Simulation summary

cubic BaSnO3 [No. 221]; r2SCAN, harmonic; top of the phonon spectrum by r2SCAN 754 cm⁻¹; lowest phonon among the waves that double the cell (negative if imaginary) by r2SCAN 77 cm⁻¹; ratio of the lowest phonon gap's upper edge to its lower (1 if there is no gap) by r2SCAN 1.12; frequency of the octahedra's tilt by r2SCAN (negative if imaginary) 77 cm⁻¹